[r2SCAN0] Li2SO4·H2O [#4]: calculated direct band gap = 8.89 eV
[r²SCAN] AgBiMo2O8 [I-4m2]: calculated direct band gap = 2.32 eV, calculated fundamental gap including spin–orbit effects = 1.87 eV
[HSE] strontium bismuth oxide (Sr5Bi2O2) [#123]: calculated direct band gap = 1.19 eV, calculated fundamental gap including spin–orbit effects = 0.63 eV, density = 5.67 g/cc, energy relative to competing phases = 53 meV/atom
[r²SCAN] lithium plutonium chloride (Li2PuCl6) [#136]: calculated direct band gap = 1.15 eV, calculated fundamental gap including spin–orbit effects = 1.19 eV
[G0W0 from r2SCAN, plus r2SCAN's shift by spin-orbit coupling] weissbergite (thallium antimony sulfide), geometry optimized at the r²SCAN+rVV10 level: calculated direct band gap = 2.11 eV [experiment: smallest direct gap = 1.69 eV (300 K, reflectivity)]
[HSE] CsLaTe2 [P63/mmc]: calculated direct band gap = 2.73 eV, calculated fundamental gap including spin–orbit effects = 1.97 eV, calculated lowest direct bandgap including spin-orbit interaction = 2.49 eV
[r²SCAN] rubidium sodium plutonium oxide (RbNaPuO3) [#11]: calculated direct band gap = 1.29 eV, calculated fundamental gap including spin–orbit effects = 1.10 eV
[GW (G0W0 from r2SCAN)] rhodium tantalum oxide (RhTaO4) [#109]: calculated direct band gap = 2.29 eV, Z factor at the valence band edge = 0.72, quasiparticle weight at the conduction band minimum = 0.75, calculated fundamental gap including spin–orbit effects = 2.23 eV, calculated lowest direct bandgap including spin-orbit interaction = 2.27 eV
[HSE] KCaAsO4·8H2O [Amm2]: calculated direct band gap = 6.55 eV
[r2SCAN+rVV10] C3H10ClNO3 [P212121]: calculated direct band gap = 5.67 eV
[r²SCAN] Al3GaCaON4 [#160]: calculated direct band gap = 3.70 eV
[HSE] NdPrO2Br2 [#99] (remark: 4f levels left out): calculated direct band gap = 5.56 eV
[HSE] CsCF5 [Amm2]: calculated direct band gap = 6.72 eV, calculated fundamental gap including spin–orbit effects = 6.23 eV
[r²SCAN] sodium tantalum tungsten nitride (NaTaWN4) [#11]: calculated direct band gap = 1.56 eV
[HSE] C14H14N4S4 [#15]: calculated direct band gap = 4.25 eV, calculated fundamental gap including spin–orbit effects = 4.25 eV
[HSE] calcium yttrium neptunium nitride (Ca3Y2NpN6) [#12]: calculated direct band gap = 2.80 eV